First-principles data

At the LDA level, TiO$_2$(B) in C2/m, no. 12 shows an E − E$_{anatase}$ of 7.29 meV per atom.
According to r2SCAN, BiB$_2$O$_4$F in P3$_2$, no. 145 has a pressure coefficient of the highest-frequency mode of 7.9 cm-1/GPa, a Grüneisen parameter of the highest-frequency mode of 0.66, a lowest mode Grüneisen parameter γ$_i$, excluding modes below 50 cm-1 of -0.5 and an incompressibility of 95 GPa.